Simulation summary

In3AlP4 (P-43m), In vacancy defect by r2SCAN with HSE06 band edges → ZPL of the conduction-band-to-defect transition (initial charge state -1) 1.04 eV, lattice relaxation energy for electron capture by the -1 charge state 0.19 eV, average phonon energy ⟨ħω⟩ for electron trapping at a defect of charge -1 26 meV, emission peak energy for radiative electron capture in charge state -1 0.85 eV
MnNiPdAl (F-43m) by r²SCAN → net spin moment 1.14 μB per atom
Na3Y2PuTe6 (C2/m) by r2SCAN+rVV10 → m*_DOS (electrons) 12 m_0, conduction band effective density of states Nc at 300 K 1e+21 cm^-3, CB1–CB2 separation within the CBM spin channel 0.00 eV, effective mass (holes) 1.3 m_0, mdh* 1.3 m_0, hole effective density of states (Nv) at 300 K 3.8e+19 cm^-3
Sr2Os3B5 (C2) by r²SCAN → calculated Eg 0.00 eV
chalcopyrite silver gallium telluride by optB88-vdW → min. optical phonon freq. at Γ (imag. as negative) 22.49 1/cm
Fe2AlSi (P4/mmm), (100)-plane biaxial strain: -1.2% by GGA-PBEsol → DOS near EF (about ±0.2 eV) 0.865 states/eV per atom, average vF 2.820 10⁵ m/s, strain energy per atom 3.887 meV atom⁻¹, average in-plane stress (tensile positive) -4.896 GPa
C15 TiCo2 (Fd-3m) by r²SCAN (remark: without LO-TO splitting) → highest phonon wavenumber at q = 0 (without LO–TO splitting) 383 1/cm
Hf3Co7Ni2 (R-3m) by r2SCAN + SOC → orbital moment of Ni for c-axis magnetisation 0.014 Bohr magnetons, orbital moment μL of Ni for spins parallel to the a axis 0.002 Bohr magnetons
MoSi7C8 (P3m1) by r²SCAN → a 3.087 Å, c lattice constant 20.64 Å, calculated density 3.788 g/cc, mean distance to the closest neighbouring atom 1.894 Å
CaMgSe2 (R-3m), interstitial Se by HSE (remark: further charges may be stable) → transition level ε(+1/+2) measured from the VBM 0.36 eV, transition level ε(+1/+2) measured down from the CBM 3.01 eV, transition level ε(0/+1) measured from the VBM 0.43 eV, donor ionization energy (0/+1) 2.94 eV, transition level ε(-2/0) measured from the VBM 2.98 eV, transition level ε(-2/0) measured down from the CBM 0.38 eV
rhombohedral boron carbide by optB86b-vdW → cell volume per atom 7.4 Å3/atom
C9H15NO4 (P-1) by r2SCAN+rVV10 → calculated smallest valence-to-conduction band separation at the same k-point 4.27 eV
ZnInPS (R3m), hole-type charge carriers by r2SCAN + SOC → max. power factor/τ (T = 300 K) 9.7 ×10¹⁰ W/(m K² s), max. power factor/τ (T = 600 K) 27 ×10¹⁰ W/(m K² s), max. power factor/τ (T = 900 K) 44 ×10¹⁰ W/(m K² s)
C14H7N4O12Rb (P-1) by r2SCAN+rVV10 → bulk elastic modulus 14 GPa
Cd3MnO4 (Pm-3m) by r2SCAN+U → net spin moment 0.00 μB per atom
BaSrZn2O2Se2 (P3m1) by r²SCAN → bulk elastic modulus 59 GPa
(20-1)-oriented vanadium diarsenide surface (C2/m) by r²SCAN → work function 4.99 eV
MgTiIn (Pmmn) by r²SCAN → partial DOS of Ti 3d states at EF per eV and Ti atom 0.74, partial DOS of In 5s states at EF per eV and In atom 0.045, partial DOS of In 5p states at EF per eV and In atom 0.24
Mg3Ga11 (Immm) by r²SCAN → plasma frequency 6.58 eV, rms Fermi velocity ⟨v_F²⟩^(1/2) 9.92 ×10⁵ m/s, bulk resistivity × electron mean free path 12.1 ×10⁻¹⁶ Ω m², smallest intraband plasma frequency 5.62 eV, highest plasma frequency ωp in any direction 7.39 eV, ρλ product along the best axis 9.83 ×10⁻¹⁶ Ω m²
ZrTiC (C2/m) by r²SCAN → E_f -0.70 eV atom⁻¹
InVCl3 (P63cm) by r2SCAN+rVV10 → maximum atomic magnetic moment μ_max 2.36 Bohr magnetons, saturation magnetization 0.00 T, energy of the lowest non-ferromagnetic order relative to the ferromagnetic state -150 meV per magnetic atom
Mg3Ag4Zn (I4/mmm) by r²SCAN → Vzz(Ag) -1.45 ×10²¹ V/m², Ag-site field-gradient asymmetry parameter 0.76, Vzz(Zn) 0.36 ×10²¹ V/m², Zn-site field-gradient asymmetry parameter 0.00, magnitude of CQ(Zn) 1.07 MHz, highest ν_NQR(Zn) 0.321 MHz
LiBaCeBr6 (P-31c) by r2SCAN+U → average Bader volume of Li 4.1 Å³, average Bader volume of Ba 29.5 Å³, average Bader volume of Ce 21.1 Å³, average Bader volume of Br 43.8 Å³
ScO (P-6m2) by r²SCAN → cell volume per atom 11.3 Å3/atom
Sc2Ag3Sn3 (Pmmm) by r²SCAN → σ_abs/V for a small spherical nanoparticle in water at λ = 400–700 nm 16 μm²/μm³, σ_abs/V for a small spherical nanoparticle in water at λ = 700–1350 nm 4.4 μm²/μm³
GeTiO4 (Cmmm), on the lattice of GeSiO4 by HSE06+BSE → lowest direct exciton binding energy 0.361 eV, refractive index at 589 nm including excitonic effects 2.264
cubic chromium mononitride by r²SCAN → avg. Bader charge (Cr) 1.61 e, avg. Bader charge (N) -1.61 e
LaZrCo2 (P4/mmm) by MACE-MPA-0 (machine-learned potential) → min. optical phonon freq. at Γ (imag. as negative) 45.45 1/cm
rock-salt lithium hydride, H vacancy defect by HSE → transition level ε(0/+1) measured from the VBM 2.80 eV, donor ionization energy (0/+1) 1.17 eV, acceptor ionization energy (-1/0) 3.92 eV, transition level ε(-1/0) measured down from the CBM 0.05 eV
TaNbPd2B2 (Amm2) by r²SCAN → ε″ (interband, 0.5 eV) 37, ε″ (interband, 0.75 eV) 31, ε″ (interband, 1 eV) 29, ε″ (interband, 1.25 eV) 26, ε″ (interband, 1.5 eV) 25, ε″ (interband, 2 eV) 24
Sr5CaAl2O8F2 (Fmm2), O vacancy, site 8c at 0 0.15 0.48 by HSE (remark: further charges may be stable) → transition level ε(0/+2) measured from the VBM 3.39 eV, transition level ε(0/+2) measured down from the CBM 2.60 eV
lithium hydrazinium fluoroberyllate (Pna21), Cl at the F position, position 4a, x/a = 0.2, y/b = 0.89, z/c = 0.8 by r2SCAN with HSE06 band edges → transition level ε(0/+1) measured from the VBM 2.27 eV, donor ionization energy (0/+1) 5.27 eV